BaHg2Tl2 in P42/mnm by r²SCAN → unit cell volume (20 atoms) 609.8 Å³
lanthanum indium carbide La$_3$InC in #221 by GGA-PBEsol → unit cell volume (Z = 1) 138.1 Å³
barium strontium titanium oxide BaSr$_3$Ti$_4$O$_{12}$ in #123 by r2SCAN+rVV10 → volume of the conventional unit cell 240.8 Å³, number of atoms in the cell 20
cadmium palladium copper phosphide Cd$_2$PdCuP$_2$ in #187 by AM05 → cell volume V (Z = 1) 102.6 Å³
Cu4Zn2Ge2Se5S3 in P1 by r²SCAN → unit cell volume (16 atoms) 328.1 Å³
Hf2In in I4/mmm by r²SCAN → unit cell volume 131.8 Å³, number of formula units Z 2, volume per atom 21.97 Å³
Cd2PbZnSe4 in I-42m by PET-OMAD-S+D3(BJ) (machine-learned potential) → unit cell volume (Z = 2) 445.3 Å³, volume per atom 27.83 Å³
B2 LiTl by r²SCAN → cell volume (2 atoms) 40.94 Å³
ordered Cs$_{1.5}$Rb$_{0.5}$Po in #115 by r2SCAN+rVV10 → conventional cell volume (6 atoms) 358.6 Å³
gadolinium cobalt aluminum oxide Gd$_8$CoAl$_7$O$_{24}$ in #2 by r²SCAN → cell volume V 414.8 Å³, number of atoms in the cell 40
Cu-Zn-Al compound Cu$_4$Zn$_5$Al in #83 by r²SCAN → volume of the conventional unit cell (Z = 1) 127.8 Å³, volume per atom 12.78 Å³
Pb$_2$OF$_2$ in #72 by r2SCAN+rVV10 → volume of the conventional unit cell 368.4 Å³, number of formula units Z 4
Sr-Pt-Sn compound Sr$_2$Pt$_2$Sn in #15 by r²SCAN → unit-cell volume (20 atoms) 501.6 Å³
Sn2S3Se in P-3m1 by rVV10 → unit-cell volume (12 atoms) 293.6 Å³
calcium molybdenum oxide Ca$_2$MoO$_5$ in #5 by PET-OMAD-S (machine-learned potential) → volume of the conventional unit cell (Z = 2) 236.7 Å³
Mn$_6$CN$_2$ in #162 by HSE06 (remark: doubtful) → unit cell volume 119.0 Å³, number of formula units Z 1